First-principles data

- marcasite-type FeSe2 [Pnnm, #58], +2% biaxial strain in the (010) plane: r²SCAN longest distance from Se to its first shell of neighbours 2.562 Å, strain normal to the (010) plane -0.505 %